BaZnGa3 (I4mm) / PBEsol / unit-cell volume 214.1 Å³ / number of atoms in the cell 10
Pd2SBr2 (I41/amd) / r²SCAN+rVV10 / conventional cell volume (Z = 4) 572.4 Å³
KLaHf2O6 (P4/mmm, tetragonal) / PBEsol / unit-cell volume 135.8 Å³ / number of formula units Z 1
FeRuRhSn (F-43m, cubic) / r2SCAN / volume of the unit cell 238.6 Å³ / number of atoms in the cell 16 / volume per atom 14.91 Å³
Ba2AcPuO6 (P21/c, monoclinic) / r²SCAN+U / cell volume (Z = 2) 360.6 Å³
Si39C41 (P-4m2, tetragonal) / HSE06 / cell volume V 812.8 Å³ / number of formula units Z 1
rocksalt DyAs / r2SCAN / conventional cell volume 195.3 Å³ / number of formula units Z 4
TaTi5In2 (I4/mmm, tetragonal) / SG4 / volume of the unit cell (Z = 2) 284.0 Å³
brucite-type H2NiO2 / vdW-DF-C09 / volume of the conventional unit cell (5 atoms) 35.97 Å³
HfSe2Br2 (C2/m, monoclinic) / r²SCAN+rVV10 / unit cell volume (Z = 4) 541.4 Å³
Zr6IrTe2 (P-62m, hexagonal) / r2SCAN / conventional cell volume 196.3 Å³ / number of atoms in the cell 9 / volume per atom 21.81 Å³
MgMnCl4 (P21212, orthorhombic) / r²SCAN+U / cell volume V (Z = 2) 266.5 Å³ / volume per atom 22.21 Å³
AlSn3Cu2 (Fmm2, orthorhombic) / PET-OMat-S (machine-learned potential) / conventional cell volume (Z = 4) 474.4 Å³
Hg(HF)2(AsF6)2 (P-1, triclinic) / r²SCAN+rVV10 / unit cell volume (Z = 1) 237.7 Å³ / volume per atom 12.51 Å³
chalcopyrite AgInS2 / OFR2 / unit cell volume (16 atoms) 385.5 Å³
Nb4Rh4Bi3Sb (P-43m, cubic) / r2SCAN / unit cell volume 248.1 Å³ / number of atoms in the cell 12 / volume per atom 20.68 Å³